First-principles data

ordered Cd0.2Zn0.8Te0.8S0.2 [I-4, tetragonal] / r²SCAN / formation energy -0.62 eV atom⁻¹
padmaite (BiPdSe) / r²SCAN / formation energy -0.41 eV atom⁻¹
LaIr3 [R-3m] / r²SCAN / formation energy -0.58 eV atom⁻¹
CsSrCO3F [P-6m2] / GGA-PBEsol / formation energy -2.48 eV atom⁻¹
Mn3Na4NiS8 [R-3m, rhombohedral] / r²SCAN / formation energy -1.03 eV atom⁻¹
Mn4Fe [I4/m] / r²SCAN / formation energy 0.03 eV atom⁻¹
Sr7In3O2 [I4/mmm] / r²SCAN / formation energy -1.23 eV atom⁻¹
Co2Al4O9 [P-3c1] / r²SCAN / formation energy -2.62 eV atom⁻¹
H15Pa4 [I-43d, cubic] / r²SCAN / formation energy -0.40 eV atom⁻¹
CuN8Sc3Zr4 [R-3m, rhombohedral] / r²SCAN / formation energy -1.77 eV atom⁻¹
Fe10O30V9 [P1, triclinic] / r2SCAN+U / formation energy -2.06 eV atom⁻¹
AgCa2Sn [Fm-3m, cubic] / GGA-PBEsol / formation energy -0.55 eV atom⁻¹
N12P6TeZn4 [I-43m, cubic] / r²SCAN / formation energy -0.65 eV atom⁻¹
AgO6SbTe [P-31c, trigonal] / r²SCAN / formation energy -1.09 eV atom⁻¹
BaP10Si7 [P1, triclinic] / PET-OMat-S (machine-learned potential) / formation energy -0.31 eV atom⁻¹
NbSi4Zr3 [Pm, monoclinic] / MACE-MPA-0 (machine-learned potential) / formation energy -0.85 eV atom⁻¹
KTbTe4 [P4/nbm, tetragonal] / r²SCAN / formation energy -1.11 eV atom⁻¹
BaY2Te4 [Pnma] / r2SCAN+rVV10 / formation energy -1.85 eV atom⁻¹
CuGe2InO6 [R3, rhombohedral] / GGA-PBEsol / formation energy -1.47 eV atom⁻¹
CoNi2 [I41/amd] / r²SCAN / formation energy 0.00 eV atom⁻¹
BaCCsFO3 [P-6m2, hexagonal] / DFT-LDA (remark: doubtful: it includes the strain energy of another functional's geometry) / formation energy -2.68 eV atom⁻¹
Am2O2(CO3) [Cmcm] / r²SCAN / formation energy -2.68 eV atom⁻¹
Ag2CuSbSe4 [I-4, tetragonal] / GGA-PBEsol / formation energy -0.09 eV atom⁻¹
InPd8 [I4/mmm, tetragonal] / SevenNet-0 (machine-learned potential) / formation energy -0.18 eV atom⁻¹